At the PBEsol+DMFT at 600 K with a fixed double counting, paramagnetic level, KV₃Se₃ in P2₁/m shows a paramagnetic DMFT band gap of 0.0 eV, a mass enhancement m*/m from DFT+DMFT of 2.30, a γ_DMFT per f.u. of 39.2 mJ/(mol K²), a largest equal-time local moment along one axis in DMFT of 2.13 μB and a largest long-lived local moment of the paramagnet along a single axis from dynamical mean-field theory of 1.10 μB.
According to PBEsol+DMFT at 600 K with a fixed double counting, paramagnetic, FeCo₂Al₈ in Immm has a paramagnetic DMFT band gap of 0.0 eV, a mass enhancement m*/m from DFT+DMFT of 1.71, a γ_DMFT per f.u. of 17.2 mJ/(mol K²), a largest equal-time local moment along one axis in DMFT of 1.75 μB and a largest long-lived local moment of the paramagnet along a single axis from dynamical mean-field theory of 0.68 μB.
At the r²SCAN+DMFT at 600 K with a fixed double counting, paramagnetic level, HfTiMn₃SiH₃ in R3m (double counting: fixed, bands: r2scan, kelvin: 600) shows a paramagnetic DMFT band gap of 0.0 eV, a largest long-lived local moment of the paramagnet along a single axis from dynamical mean-field theory of 0.84 μB and a largest equal-time local moment along one axis in DMFT of 2.07 μB.
According to PBEsol+DMFT at 600 K with a fixed double counting, paramagnetic, YFe₂AlC in Cmcm (double counting: fixed, bands: pbesol, kelvin: 600) has a paramagnetic DMFT band gap of 0.0 eV, a mass enhancement m*/m from DFT+DMFT of 2.70, a γ_DMFT per f.u. of 67.3 mJ/(mol K²), a largest long-lived local moment of the paramagnet along a single axis from dynamical mean-field theory of 0.90 μB and a largest equal-time local moment along one axis in DMFT of 1.93 μB.